DFT results

1. TiCu3 in Pm-3m, keeping the TiPd3 lattice: DFT (r2SCAN) magnetization M 0.5 μB/atom
2. Y3Co2Si3 in Cmcm: DFT (r2SCAN) magnetization M 0.0 μB/atom
3. rutile vanadium dioxide: DFT (PBEsol) magnetization M 0.3 μB/atom
4. EuCuSH in P4/nmm: hybrid DFT (HSE06) magnetization M 1.8 μB/atom
5. Li2CuCo(PO4)2 in P21/m: r²SCAN+U magnetization M 0.0 μB/atom
6. Rb4SrPu3O12 in Im-3m: r²SCAN+U magnetization M 0.3 μB/atom
7. Fe3AuN in Pm-3m: DFT (r2SCAN) magnetization M 1.6 μB/atom
8. Sr7CuIr16O48 in C2: DFT (r2SCAN) magnetization M 0.0 μB/atom
9. Nb2MoO8 in Cm: r²SCAN+rVV10 magnetization M 0.0 μB/atom
10. CsTbS2 in R-3m: hybrid DFT (HSE06) magnetization M 1.5 μB/atom
11. CaNiGe2 in Cmcm: DFT (r2SCAN) magnetization M 0.0 μB/atom
12. C2H8MnN2O4Te2 in P21/c, at 8 GPa: DFT (r2SCAN) magnetization M 0.3 μB/atom